DFT results

Within r2SCAN+rVV10, AlPO4 [Fddd] is found to have a cell volume V (96 atoms) of 1976 Å³.
Within DFT (PBE), Ga3PAs2 [P3m1] is found to have a cell volume V (6 atoms) of 136.4 Å³.
MgGe2SnSe5 [P3m1] was studied in DFT (LDA), where its cell volume V equals 197.4 Å³, its number of atoms in the cell equals 9 and its volume per atom equals 21.94 Å³.
Within DFT (r2SCAN), ScHfIr6 [P4/mmm] is found to have a cell volume V (Z = 1) of 121.4 Å³.